Calculated properties

Task: estimate the r²SCAN result for TaAl2Si (I4/mmm).
Answer: net moment m per formula unit 0.00 Bohr magnetons

Task: estimate the r²SCAN result for K3YSi2O7 (P6_3/mmc).
Answer: total magnetic moment 0.00 μB/formula unit

Q: What does optPBE-vdW give for ZnMnPd6 (P4/mmm) (remark: other calculations of this phase find no net moment)?
A: The net moment m per formula unit is 4.27 Bohr magnetons.

Q: What does r²SCAN give for KBa3IrO6 (R-3c)?
A: The total spin moment per formula unit is 0.00 μB.